At the r2SCAN+rVV10 level, Sb2F13 (P-1) shows a shortest F–F bond length of 1.38 Å and a Sb–F nearest-neighbor distance of 1.86 Å. According to r2SCAN meta-GGA, Rb₃AuGe₄ (Pmmn) has a shortest Ge–Ge bond length of 2.54 Å, an Au–Ge nearest-neighbor distance of 2.61 Å and a Rb–Au nearest-neighbor distance of 3.43 Å. At the r2SCAN+rVV10 level, C₁₂H₁₄N₂O₂S₂ (P-1) shows a H–N nearest-neighbor distance of 1.02 Å, a C–H nearest-neighbor distance of 1.08 Å, a C–O nearest-neighbor distance of 1.23 Å, a C–N nearest-neighbor distance of 1.33 Å, a shortest C–C bond length of 1.36 Å and a C–S nearest-neighbor distance of 1.68 Å. At the r2SCAN meta-GGA level, CrMnRhSi (F-43m) shows a Cr–Mn nearest-neighbor distance of 2.55 Å, a Cr–Si nearest-neighbor distance of 2.55 Å and a Mn–Rh nearest-neighbor distance of 2.55 Å. At the r2SCAN meta-GGA level, BaRuVO6 (P312) shows a V–O nearest-neighbor distance of 1.88 Å, a Ru–O nearest-neighbor distance of 1.94 Å and a Ba–O nearest-neighbor distance of 2.68 Å. At the r2SCAN meta-GGA level, Pd₂AgAu (Imma) shows a shortest Ag–Ag bond length of 2.82 Å, a Pd–Au nearest-neighbor distance of 2.82 Å and a shortest Pd–Pd bond length of 2.82 Å. According to r2SCAN meta-GGA, Ba₆Pt₂Ag (R3) has a Ba–Pt nearest-neighbor distance of 3.14 Å and a Ba–Ag nearest-neighbor distance of 3.36 Å. At the r2SCAN meta-GGA level, PrNi (Cmcm) shows a shortest Ni–Ni bond length of 2.60 Å and a Pr–Ni nearest-neighbor distance of 2.92 Å. At the r2SCAN+rVV10 level, Rb₂BaZn₂S₄ (C2/m) shows a Zn–S nearest-neighbor distance of 2.27 Å, a Ba–S nearest-neighbor distance of 3.08 Å and a Rb–S nearest-neighbor distance of 3.37 Å. At the r2SCAN meta-GGA level, Y3MgAgAu2In2 (Amm2) shows a Mg–Ag nearest-neighbor distance of 2.74 Å, an Ag–In nearest-neighbor distance of 2.82 Å, a Mg–Au nearest-neighbor distance of 2.88 Å and an Y–Au nearest-neighbor distance of 3.03 Å. At the r2SCAN+rVV10 level, TlAuH₂F₈ (P-1) shows a H–F nearest-neighbor distance of 0.97 Å, an Au–F nearest-neighbor distance of 1.92 Å and a Tl–F nearest-neighbor distance of 2.03 Å. According to r2SCAN+rVV10, C₁₆H₂₆Cl₂N₂O₁₆ (P-1) has a H–O nearest-neighbor distance of 0.97 Å, a H–N nearest-neighbor distance of 1.06 Å, a C–H nearest-neighbor distance of 1.08 Å, a C–O nearest-neighbor distance of 1.26 Å and an O–Cl nearest-neighbor distance of 1.44 Å. According to r2SCAN+rVV10, CdSe (Pmmn) has a Cd–Se nearest-neighbor distance of 2.61 Å. According to r2SCAN meta-GGA, BaPd₆Ag₆ (Immm) has a shortest Pd–Pd bond length of 2.69 Å, a shortest Ag–Ag bond length of 2.72 Å, a Pd–Ag nearest-neighbor distance of 2.72 Å and a Ba–Ag nearest-neighbor distance of 3.29 Å. According to r2SCAN meta-GGA, Sc8As3PS3 (R-3m) has a Sc–P nearest-neighbor distance of 2.59 Å, a Sc–S nearest-neighbor distance of 2.64 Å and a Sc–As nearest-neighbor distance of 2.66 Å. According to r2SCAN meta-GGA, Ca₂RhN₂ (C2/m) has a Rh–N nearest-neighbor distance of 1.91 Å and a Ca–N nearest-neighbor distance of 2.37 Å. According to r2SCAN+U, TlNp2Cl7 (C2/m) has a Np–Cl nearest-neighbor distance of 2.75 Å and a Tl–Cl nearest-neighbor distance of 3.23 Å. At the r2SCAN meta-GGA level, TiMnIr2 (P4/mmm) shows a Mn–Ir nearest-neighbor distance of 2.67 Å and a Ti–Ir nearest-neighbor distance of 2.67 Å. According to r2SCAN+rVV10, BaAgSb (P-6m2) has an Ag–Sb nearest-neighbor distance of 2.77 Å and a Ba–Ag nearest-neighbor distance of 3.64 Å. According to r2SCAN meta-GGA, BaAg2GaSn (Imm2) has an Ag–Ga nearest-neighbor distance of 2.64 Å, a Ga–Sn nearest-neighbor distance of 2.79 Å and a Ba–Ag nearest-neighbor distance of 3.48 Å. At the r2SCAN meta-GGA level, PbLuCuSeS₂ (Cmcm) shows a Cu–S nearest-neighbor distance of 2.29 Å, a Cu–Se nearest-neighbor distance of 2.49 Å, a Lu–S nearest-neighbor distance of 2.70 Å and a Pb–S nearest-neighbor distance of 3.05 Å. At the r2SCAN meta-GGA level, CuInSn₄ (C2/c) shows a shortest Cu–Cu bond length of 2.71 Å, a Cu–Sn nearest-neighbor distance of 2.77 Å and a shortest In–In bond length of 3.00 Å. According to r2SCAN meta-GGA, La₃CO₂ (P-3m1) has a La–O nearest-neighbor distance of 2.51 Å and a La–C nearest-neighbor distance of 2.62 Å. At the r2SCAN meta-GGA level, Rh3Pd2Ga3 (Immm) shows a Pd–Ga nearest-neighbor distance of 2.48 Å and a Rh–Ga nearest-neighbor distance of 2.54 Å. According to r2SCAN meta-GGA, HfTi₂NbC₄ (P2/m) has a Ti–C nearest-neighbor distance of 2.19 Å, a Nb–C nearest-neighbor distance of 2.23 Å and a Hf–C nearest-neighbor distance of 2.26 Å. At the r2SCAN meta-GGA level, La2PdAu3Al4 (P-4m2) shows an Au–Al nearest-neighbor distance of 2.56 Å, a Pd–Al nearest-neighbor distance of 2.56 Å and a La–Au nearest-neighbor distance of 3.37 Å. According to r2SCAN+U, TlCoTc₂O₈ (C2/m) has a Tc–O nearest-neighbor distance of 1.72 Å, a Co–O nearest-neighbor distance of 1.98 Å and a Tl–O nearest-neighbor distance of 2.86 Å. According to r2SCAN meta-GGA, Li₆CuB₄O₁₀ (P1) has a B–O nearest-neighbor distance of 1.34 Å, a Li–O nearest-neighbor distance of 1.85 Å and a Cu–O nearest-neighbor distance of 1.89 Å. According to r2SCAN+rVV10, C10H14O5 (P-1) has a H–O nearest-neighbor distance of 0.98 Å, a C–H nearest-neighbor distance of 1.09 Å, a C–O nearest-neighbor distance of 1.22 Å and a shortest C–C bond length of 1.37 Å. At the r2SCAN meta-GGA level, BaSc(BO₃)₂ (C2/c) shows a B–O nearest-neighbor distance of 1.36 Å, a Sc–O nearest-neighbor distance of 2.07 Å and a Ba–O nearest-neighbor distance of 2.64 Å. According to r2SCAN meta-GGA, Cu₂TiS₃ (Cc) has a Ti–S nearest-neighbor distance of 2.25 Å and a Cu–S nearest-neighbor distance of 2.28 Å. According to r2SCAN+rVV10, ZrSn₂F₈ (C2/m) has a Zr–F nearest-neighbor distance of 2.01 Å and a Sn–F nearest-neighbor distance of 2.15 Å.